With HSE, we obtain for D022 NbPd3 (-0.5% biaxial strain in the (110) plane) a softest optical mode frequency at q = 0 (negative if unstable) of 142.8 cm^-1.